## rhombohedral As4BGa2In [R3m]
r²SCAN results
unit cell volume (hexagonal axes, 24 atoms): 525.3 Å³
volume per atom: 21.89 Å³

## rock-salt OSr [Fm-3m]
PBEsol results
cell volume (Z = 4): 134.5 Å³
volume per atom: 16.81 Å³

## monoclinic B4Co3Fe [Pm]
r²SCAN results
cell volume V: 61.44 Å³
number of atoms in the cell: 8

## tetragonal SiTa [I-4m2]
PET-OMAD-S (machine-learned potential) results
unit cell volume (4 atoms): 65.78 Å³
volume per atom: 16.45 Å³

## L12 Ni3Pt
PBE results
conventional cell volume: 48.82 Å³
number of formula units Z: 1

## cubic O12Sb5Sc3 [I-43m]
r²SCAN results
unit cell volume (Z = 4): 1134 Å³

## monoclinic Ag2GeHgSSe3 [Cm]
r2SCANh results
cell volume (16 atoms): 408.0 Å³

## PtNi3Si4 [Pm]
PBEsol results
volume of the unit cell (Z = 1): 100.8 Å³

## PbSi7 [R3]
PBEsol results
cell volume V (hexagonal axes): 471.9 Å³
number of atoms in the cell: 24
volume per atom: 19.66 Å³

## trigonal N4Sn3 [P31c]
PET-OMAD-S (machine-learned potential) results
cell volume: 473.2 Å³
number of atoms in the cell: 28
volume per atom: 16.90 Å³

## monoclinic ordered RuGe0.25Si0.75 [P2_1]
r²SCAN results
cell volume: 213.5 Å³
number of atoms in the cell: 16

## TaFeB [P-62m]
r²SCAN results
cell volume (9 atoms): 98.73 Å³

## triclinic Cu2GeS2Se2Zn [P1]
r²SCAN results
unit cell volume (8 atoms): 160.6 Å³

## monoclinic LiPd2Sb2 [C2/m]
r²SCAN results
unit cell volume (Z = 2): 195.8 Å³

## K4Mg4As2BiSb [I4mm]
HSE06 results
cell volume V: 716.7 Å³
number of formula units Z: 2
volume per atom: 29.86 Å³

## trigonal Ge2I6Pb [P-31m]
r2SCAN+rVV10 results
volume of the conventional unit cell (9 atoms): 342.1 Å³